Computed values

When holes in Sr3LaP3 (No. 198) is calculated with HSE06 + spin-orbit coupling, the thermopower at 900 K for a doping level of 1e+18 cm⁻³ is 620 μV K⁻¹, the thermopower at 900 K for a doping level of 1e+19 cm⁻³ is 423 μV K⁻¹, the thermopower at 900 K for a doping level of 1e+20 cm⁻³ is 233 μV K⁻¹ and the thermopower at 900 K for a doping level of 1e+21 cm⁻³ is 71 μV K⁻¹.
When Li2La3CmSb2O12 (No. 1) is calculated with r2SCAN shifted to the HSE06 gap, the threshold energy for direct absorption of 1 per micrometer is 6.17 eV, the calculated onset energy in excess of the band gap Eg is 0.50 eV, the threshold energy for direct absorption of 10 per micrometer is 6.49 eV, the absorption coefficient at 589 nm from direct transitions is 0.00 per μm and the ideal solar conversion efficiency of a 0.5 micron thick PV cell without phonon-assisted absorption is 0.0 %.
We ran HSE06 on NaFeO2 (P41212) and found that its calculated VBM–CBM gap is 4.50 eV.
We ran r2SCAN on KPF6 (No. 148) and found that its rms vibrational amplitude of potassium along a single axis at T = 0 K is 0.067 Å, its rms vibrational amplitude of phosphorus along a single axis at T = 0 K is 0.049 Å and its rms vibrational amplitude of fluorine along a single axis at T = 0 K is 0.071 Å.
We ran HSE06 on the (C_O + Mg_Ga) complex in β-Ga2O3 (remark: C_O–Mg_Ga(+5) has rearranged away from the named sites; C_O–Mg_Ga(+5) may not be converged; the host may rearrange around C_O–Mg_Ga(+5); C_O(+5) may not be converged) and found that its pair binding energy (positive means attraction) for (C_O–Mg_Ga) (q = +5) formed from C_O (q = +5) + Mg_Ga (q = 0) is 3.95 eV.
We ran r2SCAN on WMo2Al8 (No. 12) and found that its G is 117 GPa, its tensile modulus is 281 GPa, its Poisson's ratio ν is 0.20, its calculated density is 5.99 g/cm³, its incompressibility K is 157 GPa and its universal elastic anisotropy index is 0.28.
When the neutral V_Te defect in Ag2HgSnS3Te (No. 8) (vs. pure elements, 32 atoms/cell) is calculated with LDA (remark: doubtful: it includes the strain energy of another functional's geometry), the formation energy E_f is 1.14 eV.
When LiOH·H2O (C2/m) (at 300 K) is calculated with r2SCAN+rVV10, the lattice thermal conductivity at a grain size of 100 nm is 5.3 W/(m K) and the isochoric heat capacity per unit volume is 2.78 MJ/(m³ K).
When Ti3O(0001) on top of CaIn2P2(0001) is calculated with r2SCAN+rVV10 (remark: this method failed a lab check: work of separation), the interface separation energy is 2.85 J/m^2.
We ran r2SCAN on Fe2Ni3Pd2 (No. 12) (remark: metallic, and in good metals electrons carry most of the heat) and found that its B/G ratio is 3.00, its compressional wave velocity is 5.33 km/s, its transverse wave speed cT is 2.56 km/s, its average sound velocity is 2.88 km/s, its Debye characteristic temperature is 371 K and its κL,min is 1.1 W/(m K).
When the (10-1) surface of GdTa3O9 (P21/m) (ending in 2 O over Gd and O) is calculated with r2SCAN, the specific surface energy is 1.19 J/m^2.
We ran r2SCAN+rVV10 with HSE06 band edges on a Mg(10-10) contact to monolayer WS2 (remark: this method failed a lab check: a barrier's change between two contacts, against spectra) and found that its n-SBH is 0.394 eV and its p-SBH is 1.672 eV.
When MnAl4 (No. 87) is calculated with r2SCAN, the compression modulus is 90 GPa.
When Cu2Te3 (No. 12) is calculated with r2SCAN+rVV10, the avg. Bader charge (Cu) is 0.18 e and the avg. Bader charge (Te) is -0.12 e.
We ran r2SCAN on La3GaOS5 (Pnma) (at 600 K) and found that its κph is 1.0 W/(m K), its lattice thermal conductivity without isotope scattering is 1.0 W/(m K), its lattice thermal conductivity at a grain size of 100 nm is 0.91 W/(m K), its lattice heat diffusivity is 0.55 mm²/s, its isochoric heat capacity per unit volume is 1.84 MJ/(m³ K) and its heat-capacity-weighted anharmonic linewidth-to-frequency ratio in percent is 5.4.
When Fe2AgGe (No. 147) is calculated with r2SCAN (remark: the magnetic order is undecided), the magnetic moment per atom is 1.23 μ_B/atom.
We ran r2SCAN+D3(BJ) on Ga3AsBi2 (No. 156) and found that its atomic volume is 28.4 Å^3/atom.
When 1T-Gd2CCl2 (P-3m1) (at 300 K) is calculated with r2SCAN+rVV10, the force from third-order IFCs as % of that from second-order IFCs at classical thermal displacements is 18, the percent of heat-carrying phonon scattering due to four-phonon processes is 6 and the percentage of lattice thermal conductivity from wave-like tunnelling is 2.
We ran r2SCAN on Ba3Ca2(PO4)3F (No. 176) and found that its Vzz at the Ba nucleus is 10.6 ×10²¹ V/m², its (Vxx − Vyy)/Vzz at the Ba site is 0.27, its size of the Ba NMR quadrupolar coupling CQ is 60.4 MHz, its highest nuclear quadrupole resonance frequency of barium is 30.6 MHz, its Vzz at the Ca nucleus is -3.32 ×10²¹ V/m² and its (Vxx − Vyy)/Vzz at the Ca site is 0.00.
We ran HSE06 on a-SiAlScON (29.6 at.% Si, 3.5 at.% Al, 2.1 at.% Sc, 58.9 at.% O and 5.8 at.% N) (remark: a learned potential made the glass) and found that its calculated band gap (tail states included) is 5.148 eV.
When Co3V2O8 (No. 2) is calculated with r2SCAN, the magnetic moment per atom is 0.69 μ_B/atom.
We ran r2SCAN on Sc3Ni4Ge4 (No. 71) and found that its ΔHf is -0.68 eV/atom.
We ran r2SCAN on ordered LaAu2Sn1.5Ge0.5 (No. 115) and found that its avg. Bader charge (La) is 1.62 e, its avg. Bader charge (Au) is -1.04 e, its avg. Bader charge (Sn) is 0.31 e and its avg. Bader charge (Ge) is 0.01 e.
When a Ru5Al4Ge(1 0 1) slab (No. 123) (outermost layer RuAl, subsurface RuAl and RuGe) is calculated with r2SCAN, the specific surface energy is 2.62 J/m^2.
When Rb3InS3 (C2/m) is calculated with HSE06, the high-frequency dielectric constant is 3.32, the refraction index is 1.82, the n_max − n_min is 0.126, the R (below Eg) is 0.085 and the high-frequency polarizability α∞ is 24.2 Å³ per formula unit.
When Gd3PdRh5In3 (No. 44) is calculated with PET-OMat-S (machine-learned potential) (remark: doubtful: the cell is unstable against strain in DFT), the compression modulus is 117 GPa.
When La2Pd2Al (No. 127) is calculated with r2SCAN, the lanthanum 5d density of states at the Fermi energy per eV per lanthanum atom is 0.71, the lanthanum 4f density of states at the Fermi energy per eV per lanthanum atom is 0.10, the palladium 4d density of states at the Fermi energy per eV per palladium atom is 0.13 and the aluminum 3p density of states at the Fermi energy per eV per aluminum atom is 0.75.
We ran r2SCAN on ZrMnPd6 (No. 123) and found that its C11 is 217 GPa, its C12 is 147 GPa, its C13 is 146 GPa, its C33 is 214 GPa, its C44 is 95.6 GPa and its C66 is 94.7 GPa.
We ran HSE06 on Be vacancy in BeSiAsP (I212121) (remark: further charges may be stable) and found that its E(2+/0) - E_VBM is 0.01 eV, its E_CBM - E(2+/0) is 1.52 eV, its acceptor ionization energy (0/−) is 0.58 eV, its E_CBM - E(0/−) is 0.95 eV, its E(−/2−) - E_VBM is 0.94 eV and its E_CBM - E(−/2−) is 0.59 eV.
We ran r2SCAN on Ca3Sc2(SeO3)6 (No. 167) and found that its shortest Se–O bond length is 1.67 Å, its shortest Sc–O bond length is 2.10 Å and its shortest Ca–O bond length is 2.43 Å.
When Ag2CdSnSeS3 (No. 8) is calculated with r2SCAN + spin-orbit coupling (remark: The undoped crystal's own electrons and holes change the coefficient by 10 μV/K or more up to 10¹⁸ per cm³ at 600 K and up to 10¹⁹ at 900 K, and the second set's often at heavier doping and lower temperature too. Those values, of which some even have their sign reversed, hang on the gap, and on giving electrons and holes the same relaxation time. r2SCAN usually makes a gap too narrow. HSE06 gives these bands a gap of 1.14 eV), the σ/τ (no doping, third principal direction, T = 300 K) is 5.9e-05 ×10¹⁸ per Ω m s, the σ/τ (no doping, third principal direction, T = 600 K) is 0.028 ×10¹⁸ per Ω m s and the σ/τ (no doping, third principal direction, T = 900 K) is 0.28 ×10¹⁸ per Ω m s.
When PdO2 (No. 164) (carriers: holes) is calculated with a model fitted to full electron-phonon transport (PBEsol, on bands fitted to HSE06's), the p-type PF_max (averaged over directions, model fitted to full electron-phonon matrix elements) is 75 μW/(cm K²).